First-principles data

r2SCAN+rVV10 shifted to the HSE06 gap run on C10H15ClN4OSZn (P-1, no. 2) finished: principal refractive index at 589 nm (26° from a) = 1.62, refractive index n for 589 nm light polarised at 28° to the c axis = 1.93, refractive index at 589 nm in a direction 41° from the b axis = 2.54
r2SCAN shifted to the HSE06 gap run on KHPO3F (P21) finished: principal refractive index at 589 nm (27° from a) = 1.46, real part of the refractive index for E ∥ b at 589 nm = 1.47, refractive index n for 589 nm light polarised at 27° to the c axis = 1.49